- beta-Ca3N2: the Wannier-Mott model (on r2SCAN's masses and permittivity) (remark: by the Wannier-Mott model) calculated excitonic binding energy entering the optical bandgap 0.10 eV